{"formula": "Mg2Zn5Te7", "sg": "R3m", "xc": "DFT-PBEsol", "remark": "doubtful", "lattice thermal conductivity along the c axis at 300 K [W/(m K)]": 5.660}
{"formula": "rhombohedral ZnGaPS", "sg": "R3m", "xc": "DFT-PBEsol", "remark": "doubtful", "lattice thermal conductivity along the c axis at 300 K [W/(m K)]": 36.46}
{"formula": "tetragonal GeSi3", "sg": "P-4m2", "case": "at 2 GPa", "xc": "DFT-PBEsol", "remark": "doubtful: two programs disagree under PBEsol", "lattice thermal conductivity along the c axis at 300 K [W/(m K)]": 65.13, "observed": "Si0.75Ge0.25 (alloy, amorphous): thermal conductivity = 0.76 W/(m K) (film, differential 3-omega)"}